DFT results

DFT-r2SCAN gives Ca1 In6 Mg1 in P4/mmm a distance to the convex hull of 33 meV/atom, an E_coh of 2.50 eV/atom, a D(E_F) of 0.45 per eV per atom, a γ_bare of 8.48 mJ/(mol K²) and a ρ of 6.23 g/cm^3.